Computed values

- CdPbSnS3 (Pmn21, #31): rev-vdW-DF2 volume of the conventional unit cell 298.5 Å³, number of formula units Z 2
- C2H3AgN3O4Re (P-1, #2): r²SCAN+rVV10 volume of the conventional unit cell (Z = 4) 655.8 Å³
- In3Al2As3P2 (Cm, #8): r2SCAN volume of the conventional unit cell 499.6 Å³, number of formula units Z 2
- Al2Ga2GeSb2Te (C2, #5): MS0 volume of the conventional unit cell (16 atoms) 448.2 Å³, volume per atom 28.01 Å³